{"compound": "calcium copper phosphide (CaCuP)", "space_group": "P6_3/mmc", "method": "DFT (PBE)", "unit cell volume [Å³]": 112.2, "number of formula units Z": 2, "volume per atom [Å³]": 18.70}
{"compound": "tungsten chromium oxide (WCrO6)", "space_group": "Pm", "method": "PET-OMAD-S+D3(BJ) (machine-learned potential)", "unit cell volume (8 atoms) [Å³]": 115.9, "volume per atom [Å³]": 14.49}